Computed values

Within AM05, Ir substituting for Ta in rock-salt TaC (Fm-3m) (1 in 16) is found to have a density of states within about 0.4 eV of the Fermi level of 0.356 states/eV per atom.

Sn2In2Rh3 (R-3m) was studied in r2SCAN, where its elastic constant (C11) equals 209 GPa, its elastic constant (C12) equals 106 GPa, its elastic constant (C13) equals 99.9 GPa, its elastic constant (C33) equals 190 GPa, its elastic constant (C44) equals 55.6 GPa and its elastic constant (C14) equals 11.3 GPa.

Within PBEsol, Al2NP (Cm) is found to have an elastic Debye temperature of 661.1 K.

Within r2SCAN, Zn4Ni15Co (P4/mmm) is found to have an electrons per atom (filled shells, Co 3d) of 7.7, a band centre from the Fermi level (filled shells, Co 3d) of -3.34 eV, an electrons per atom (filled shells, Ni 3d) of 8.9, a band centre from the Fermi level (filled shells, Ni 3d) of -2.01 eV, an electrons per atom (filled shells, Zn 3d) of 10 and a band centre from the Fermi level (filled shells, Zn 3d) of -7.29 eV.